First-principles data

V2Pd3Pt3 (Fmmm)
functional: LDA+SOC
remark: another spin order may be lower
net moment m per formula unit: 2.33 μ_B

ReNF (I4/m)
functional: PBE
total magnetic moment: 0.00 μB per formula unit

CoFe2O2F4 (P21)
functional: r²SCAN+U
magnetic moment per formula unit: 0.00 μB

Li2BC5 (P2/m)
functional: PBE
total magnetic moment: 0.00 μB per formula unit

CoVWN4 (Ima2)
functional: r2SCAN
net moment m per formula unit: 0.12 μ_B

Ga2AlP3HCl (C2/m)
functional: r²SCAN+rVV10
total spin moment: 0.00 μB per formula unit

NaPb2Br5 (C2/c)
functional: r²SCAN+rVV10
total magnetic moment: 0.00 μB per formula unit

Sc2Fe3Si (P63/mmc)
functional: r2SCAN
total spin moment: 0.00 μB/formula unit

YWB4 (Pbam)
functional: HSEsol
magnetic moment per formula unit: 0.00 μB

K2CaMnCl6 (R-3)
functional: r²SCAN+U
remark: the magnetic order is undecided
net magnetic moment: 5.0 μB per formula unit

NaNi2SbO6 (P312)
functional: r²SCAN+U
magnetic moment: 0.00 μB per formula unit

TiWS4 (P2)
functional: r²SCAN+rVV10
remark: the magnetic order is undecided
net moment per formula unit: 0.05 μB

Ca3LaSbTe3 (P42/mcm)
functional: r2SCAN
magnetic moment per formula unit: 0.00 μB

Li3AlTe3 (Pm)
functional: r2SCAN
total magnetic moment per formula unit: 0.00 μB

CuAl35As36 (P-3m1)
functional: r2SCAN
magnetic moment: 0.00 μB per formula unit

CuMg2As2O8 (P-1)
functional: r2SCAN
remark: other calculations of this phase find no net moment
net magnetic moment: 1.00 μB/formula unit

Cu2BeSnTe4 (I-4)
functional: HSE06+D3
total spin moment per formula unit: 0.00 μB

Bi2TeSe2 (R3m)
functional: HSE06+D3
magnetic moment per formula unit: 0.00 μB

Y5ThN4 (C2/m)
functional: r2SCAN
net magnetic moment: 0.00 μB per formula unit

La3Pt3Bi4 (I-43d)
functional: r²SCAN+rVV10
total magnetic moment: 0.00 μB/formula unit

CsRaSb (Pnma)
functional: r²SCAN+rVV10
net magnetisation: 0.00 μB per formula unit

NiPd (P63/mmc)
functional: r2SCAN
remark: another spin order may be lower
net moment: 1.13 μB/formula unit

AcB6 (Pm-3m)
functional: r2SCAN
net moment per formula unit: 0.00 μB

La3TiAl2O9 (P4/mmm)
functional: PBEsol
remark: doubtful; another spin order may be lower
total spin moment: 0.63 μB per formula unit

YVSb3 (Pbcm)
functional: r2SCAN
magnetic moment: 0.00 μB per formula unit

LiLa7Fe6C14 (Amm2)
functional: r2SCAN
net magnetisation: 0.00 μB per formula unit

Cs2ZnTiTe4 (Fddd)
functional: r2SCAN
net magnetic moment: 0.00 μB/formula unit

TmLuAu2 (Fm-3m)
functional: PBE
remark: 4f moments left out
net magnetisation: 0.00 μB per formula unit

HfSCl (Pmmn)
functional: r2SCAN
net magnetisation: 0.00 μB per formula unit

RhSn4 (I41/acd)
functional: r2SCAN
net magnetisation: 0.00 μB per formula unit

LiMgZnBeScSe5 (Pc)
functional: r2SCAN
magnetic moment per formula unit: 0.00 μB

NiSb2O4 (P42/mbc)
functional: HSE06
total spin moment per formula unit: 0.00 μB